## a-GeO2, point defect Mo(Ge), site-averaged, EF at the VBM, referenced to bcc Mo and elemental Ge
r2SCAN meta-GGA results
remark: the same calculation in HSE06 failed its lab check; a learned potential made the glass
formation energy of the defect with charge +2: -3.74 eV
formation energy of the defect with charge +1: -2.39 eV
formation energy of the defect with charge 0: 0.47 eV
formation energy of the defect with charge -1: 4.41 eV